First-principles data

Formula	Space group	Functional	Result
BeZn7S5Se3	P3m1	DFT (PBEsol)	unit-cell volume 315.0 Å³; number of atoms in the cell 16
PbZnSSe	Pmm2	PET-OMAD-S (machine-learned potential)	unit-cell volume 100.1 Å³; number of formula units Z 1
MnCoSn	P6₃/mmc	SevenNet-0 (machine-learned potential)	unit-cell volume (Z = 2) 88.37 Å³
Ti₂Ir₆B	Fm-3m	DFT (PBEsol)	unit-cell volume (36 atoms) 488.1 Å³
HfGeSe₄	I4₁/a	SevenNet-l3i5 (machine-learned potential)	unit-cell volume 566.7 Å³; number of formula units Z 4
SrCd₂As₂	P-3m1	r2SCAN meta-GGA	unit-cell volume (5 atoms) 129.3 Å³; volume per atom 25.87 Å³
Rb₂PdF₃Cl	Amm2	r²SCAN+D3(BJ)-ATM	unit-cell volume 307.1 Å³; number of formula units Z 2
Zr3Bi	I-4	r2SCAN meta-GGA	unit-cell volume (32 atoms) 772.8 Å³
W₇Sb₄S₁₄	P-3	r²SCAN+rVV10	unit-cell volume (50 atoms) 1092 Å³
PbSiPAs	R3m	DFT-LDA	unit-cell volume (hexagonal axes) 269.7 Å³; number of atoms in the cell 12
Li₃PTe₄	Pmn2₁	SOGGA	unit-cell volume (16 atoms) 444.7 Å³
Ga₃AlPAs₃	Pmm2	DFT-LDA	unit-cell volume 173.9 Å³; number of formula units Z 1